{"formula": "monoclinic C2H8Co2O8P2", "sg": "P21/c, no. 14", "xc": "r²SCAN+rVV10 shifted to the HSE06 gap", "n∞": 1.61, "high-frequency dielectric constant ε∞": 2.61, "refractive index at a wavelength of 589 nm": 1.63, "long-wavelength Δn": 0.029, "optical anisotropy Δn (589 nm)": 0.030, "Abbe number Vd": 75}
{"formula": "trigonal Ta3C2", "sg": "P-3m1, no. 164", "xc": "r2SCAN", "mean Bader atomic volume of tantalum [Å3]": 13.8, "mean Bader atomic volume of carbon [Å3]": 11.2}
{"formula": "tetragonal NdInOSe2", "sg": "P4/nmm, no. 129", "case": "at p = 1.5 GPa", "xc": "HSE06", "remark": "doubtful", "calculated VBM–CBM gap [eV]": 1.71}
{"formula": "monoclinic C12H16ClN", "sg": "P21, no. 4", "xc": "r²SCAN+rVV10", "hole effective mass at 2° from the a axis [m_0]": 2.9, "hole effective mass along [010] [m_0]": 4.1}
{"formula": "orthorhombic Y3GaS6", "sg": "Cmc21, no. 36", "case": "N at the S position (N_S), 8b site (0.16, 0.23, 0.8), under growth conditions most favorable to the defect", "xc": "r²SCAN with HSE06 band edges", "defect formation energy of the +1 charge state for EF at the valence band edge [eV]": 1.81, "defect formation energy of the 0 charge state for EF at the valence band edge [eV]": 2.85, "defect formation energy of the -1 charge state for EF at the valence band edge [eV]": 3.47}
{"formula": "tetragonal La2Ni4GaAs3", "sg": "P-4m2, no. 115", "xc": "r2SCAN", "mean atomic volume [Å³ per atom]": 16.9}
{"formula": "orthorhombic SnSiP3", "sg": "Pnma, no. 62", "xc": "r2SCAN", "λ at the reflectance dip [nm]": 520, "reflectance at the dip minimum [%]": 38}
{"formula": "monoclinic HfZr2Ni2Pd2As4", "sg": "Pm, no. 6", "xc": "r2SCAN", "intraband plasma frequency [eV]": 1.05, "vF,rms [×10⁵ m/s]": 2.58, "product of electrical resistivity ρ and carrier mean free path λ [×10⁻¹⁶ Ω m²]": 125, "ħω_p,min [eV]": 0.87, "largest principal plasma frequency [eV]": 1.19, "resistivity × MFP along the best axis [×10⁻¹⁶ Ω m²]": 101}
{"formula": "YAuOS", "sg": "Cmme", "xc": "OFR2", "mean atomic volume [Å³ per atom]": 17.2}
{"formula": "cubic perovskite TlCoF3", "case": "at T = 300 K", "xc": "r²SCAN+U", "phonon frequency at which cumulative κ_lat reaches 50% of the total [cm^-1]": 114, "phonon frequency at which cumulative κ_lat reaches 90% of the total [cm^-1]": 280}
{"formula": "triclinic MnCd5In", "sg": "P1, no. 1", "case": "(0 2 -1) surface plane", "xc": "r2SCAN", "surface formation energy [J/m²]": 0.46}
{"formula": "tetragonal CO2", "sg": "P42/mnm, no. 136", "xc": "TASK", "calculated VBM–CBM gap [eV]": 9.38}